Simulation summary

## trigonal Pt₃AuInBi₂Te (space group #156)
r2SCAN results
formation energy from the elements: -0.3 eV per atom

## SrIn3Al (space group I4mm)
r2SCAN results
magnitude of the Al quadrupole coupling constant: 2.70 MHz
highest nuclear quadrupole resonance frequency of aluminum: 0.810 MHz